formula & space group & functional & result \\
\hline
ordered HgTeSe1.5S0.5 & Cm & HSE06+D3(BJ) & minimum optical phonon frequency ω_min at the Γ point (imaginary modes negative) -66.20 cm⁻¹ \\
V2In2O7 & Fd-3m & r2SCAN+U+rVV10 & site magnetic moment (max.) 0.82 μ_B; μ0M 0.20 T; energetic preference for ferromagnetism over the lowest-lying alternative ordering 3 meV per magnetic atom \\